| crystal | space group | theory | electronic heat capacity coefficient γ [mJ/(mol K²)] |
|---|---|---|---|
| RhMg | R-3m | PBEsol+DMFT | 2.434 |
| Co3Ge | Pm-3m, cubic | PBEsol+DMFT | 47.96 |